crystal	symmetry	theory	diffusion Monte Carlo correction to the cohesive energy [eV atom⁻¹]
magnesium tetraphosphide (MgP4)	P21/c	diffusion Monte Carlo on cohesion (with LDA's fixed nodes, against r²SCAN)	-0.08
Al2C2Ca	P-3m1	diffusion Monte Carlo on cohesion (with LDA's fixed nodes, against r²SCAN)	-0.08